DFT results

At the r2SCAN+U shifted to the HSE06 gap level, Cr₂GeO₄F₂ (Pnma) shows a refractive index along the a axis at 589 nm of 1.87, a n (E ∥ b, λ = 589 nm) of 1.91 and a refractive index at 589 nm for light polarized along c of 1.84.